DFT results

Compound & Case & Method & Remark & Result & measured \\
\hline
Fe(110)/HfO2(210) (polar orthorhombic hafnia type) stack & - & r2SCAN+rVV10 with HSE06 band edges & - & electron Schottky barrier 2.28 eV & - \\
PdIn on diamond(001) & - & r2SCAN with HSE06 band edges & this method failed its lab check & electron Schottky barrier 4.45 eV; hole Schottky barrier 0.85 eV & - \\
NiTe2(0001)/Ge(111) & - & r2SCAN+rVV10 with HSE06 band edges & this method failed a lab check: a barrier's change between two metals on one substrate & electron Schottky barrier 0.473 eV; hole Schottky barrier 0.198 eV & - \\
Cu(001)/berlinite-type GaPO4(01−12) stack & - & r2SCAN+rVV10 with HSE06 band edges & - & electron Schottky barrier 1.55 eV & - \\
Cmce CoGe2(110) on P63mc ZnO(10-10) & - & r2SCAN+rVV10 with HSE06 band edges & this method failed a lab check: a barrier's change between two metals on one substrate & electron Schottky barrier 0.12 eV; hole Schottky barrier 2.41 eV & - \\
Ag(100)/BeO2H2(011), coincidence cell 3 & - & r2SCAN+rVV10 with HSE06 band edges & this method failed a lab check: a barrier's change between two metals on one substrate & electron Schottky barrier 2.72 eV; hole Schottky barrier 4.89 eV & - \\
WSi2(101)/SiB3(010) & - & r2SCAN+rVV10 with HSE06 band edges & this method failed a lab check: a barrier's change between two metals on one substrate & electron Schottky barrier 1.26 eV; hole Schottky barrier 0.93 eV & - \\
Ti3Al(20-21)/ZnGa2Se4(100) & - & r2SCAN+rVV10 with HSE06 band edges & this method failed a lab check: a barrier's change between two metals on one substrate & electron Schottky barrier 0.97 eV; hole Schottky barrier 1.45 eV & - \\
Co2Si(001)/Ta2O5(100) & - & r2SCAN+rVV10 with HSE06 band edges & this method failed a lab check: a barrier's change between two metals on one substrate & electron Schottky barrier 0.475 eV; hole Schottky barrier 4.21 eV & - \\
Pt on 3C-SiC(110) & - & r2SCAN with HSE06 band edges & this method failed its lab check & electron Schottky barrier 0.62 eV; hole Schottky barrier 1.60 eV & Pt on SiC (3C): Schottky barrier for electrons = 1.35 eV (n-type, after sintering up to 800 C, interface reacted to silicide and carbide) \\
RuAl(110)/zircon-type ZrSiO4(100) stack & - & r2SCAN+rVV10 with HSE06 band edges & - & electron Schottky barrier 1.98 eV & - \\
NbIr3(111)/trigonal SiO2(10-10) & - & r2SCAN+rVV10 with HSE06 band edges & this method failed a lab check: a barrier's change between two metals on one substrate & electron Schottky barrier 3.75 eV; hole Schottky barrier 4.12 eV & - \\
Ru on InGaAs2(001) & - & r2SCAN with HSE06 band edges & this method failed a lab check: a barrier's change between two contacts on one III–V crystal; this method failed a lab check: a barrier's change between two nitrides or other such compounds on Si or Ge & electron Schottky barrier -0.0763 eV; hole Schottky barrier 0.595 eV & - \\
tetragonal YSi2(001)/MgRh2O4(100) & - & r2SCAN+rVV10 with HSE06 band edges & this method failed a lab check: a barrier's change between two metals on one substrate & electron Schottky barrier 2.05 eV; hole Schottky barrier 1.07 eV & - \\
TiSe(10-10)/Sr4As2O(001) & - & r2SCAN+rVV10 with HSE06 band edges & this method failed a lab check: a barrier's change between two metals on one substrate & electron Schottky barrier 0.40 eV; hole Schottky barrier 1.35 eV & - \\
Pd(001)/zircon-type HfSiO4(101) stack & - & r2SCAN+rVV10 with HSE06 band edges & - & electron Schottky barrier 4.29 eV & - \\
Mo(110)/ZrSiO4(110) & - & r2SCAN+rVV10 with HSE06 band edges & this method failed a lab check: a barrier's change between two metals on one substrate & electron Schottky barrier 1.82 eV; hole Schottky barrier 4.67 eV & - \\
NbRh3(110)/monoclinic Al2O3(100) & - & r2SCAN+rVV10 with HSE06 band edges & this method failed a lab check: a barrier's change between two metals on one substrate & electron Schottky barrier 2.50 eV; hole Schottky barrier 4.14 eV & - \\
Ag(111)/molybdite-type MoO3(100) stack & - & r2SCAN+rVV10 with HSE06 band edges & - & electron Schottky barrier 0.400 eV & - \\
1L-SnSe2/Pt(111) & - & r2SCAN+rVV10 with HSE06 band edges & this method failed a lab check: a barrier's change between two contacts, against spectra & electron Schottky barrier 0.0960 eV; hole Schottky barrier 1.34 eV & - \\
Fm-3m ZrN(100) on Fm-3m LaP(100) & - & r2SCAN+rVV10 with HSE06 band edges & this method failed a lab check: a barrier's change between two metals on one substrate & electron Schottky barrier -0.47 eV; hole Schottky barrier 0.54 eV & - \\
W substituting for Ti at the TiSi(111)/Si(001) interface & 1.12×10¹⁴ per cm² & r2SCAN & an idealized interface; this method failed its lab check & n-type Schottky barrier Φ_Bn 0.33 eV; barrier height for hole injection from the contact 0.45 eV & - \\
P63/mmc V2AlC(0001) on R3m InGaZnO4(11-20) & - & r2SCAN+rVV10 with HSE06 band edges & this method failed a lab check: a barrier's change between two metals on one substrate & electron Schottky barrier -0.17 eV; hole Schottky barrier 3.16 eV & - \\
Fm-3m ZrC(100) on P-3m1 TiS2(0001) & - & r2SCAN+rVV10 with HSE06 band edges & this method failed a lab check: a barrier's change between two metals on one substrate & electron Schottky barrier 0.27 eV; hole Schottky barrier 0.35 eV & - \\